## KCu2VSe4 (Ama2)
r²SCAN+rVV10 results
conventional cell volume (32 atoms): 766.4 Å³
volume per atom: 23.95 Å³

## CsK2NaGe2Si2 (Pnma, No. 62)
r2SCAN meta-GGA results
conventional cell volume (32 atoms): 1055 Å³
volume per atom: 32.98 Å³

## rock-salt AgI
GFN1-xTB (tight binding) results
conventional cell volume (8 atoms): 231.3 Å³
volume per atom: 28.92 Å³

## MoRuSi (F-43m, No. 216)
DFT (PBE) results
conventional cell volume: 195.7 Å³
number of formula units Z: 4

## Cr2O4F (C2/c, No. 15)
r2SCAN meta-GGA results
conventional cell volume (28 atoms): 356.7 Å³

## CaMn2GeN4 (P1, No. 1)
r2SCAN meta-GGA results
conventional cell volume: 905.6 Å³
number of atoms in the cell: 80
volume per atom: 11.32 Å³

## ordered ZnS0.5Se0.5 (P3m1, No. 156)
DFT (PBE) results
conventional cell volume: 351.9 Å³
number of atoms in the cell: 16

## TaNbWCu (P4mm, No. 99)
DFT (PBEsol) results
conventional cell volume (Z = 1): 62.58 Å³
volume per atom: 15.64 Å³

## TaSbO5 (Amm2, No. 38)
DFT (PBEsol) results
conventional cell volume (Z = 2): 193.3 Å³

## Cr3Au5 (Cmmm, No. 65)
DFT (PBEsol) results
remark: not the ground state
conventional cell volume: 261.2 Å³
number of atoms in the cell: 16

## Ga3AlN4 (R3m)
optPBE-vdW results
conventional cell volume (hexagonal axes, 24 atoms): 277.3 Å³
volume per atom: 11.55 Å³

## Ni2Pt3 (C2/m, No. 12)
r2SCAN meta-GGA results
conventional cell volume: 136.4 Å³
number of formula units Z: 2
volume per atom: 13.64 Å³